Computed values

Task: estimate the r2SCAN+rVV10 shifted to the HSE06 gap result for monoclinic Rb$_{2}$CdPH in P2$_{1}$/m, No. 11.
Answer: refractive index at 589 nm (nearly perpendicular to the ab plane) 2.38, refractive index at 589 nm (at 4° from a) 2.48 and refractive index at 589 nm (along b) 3.00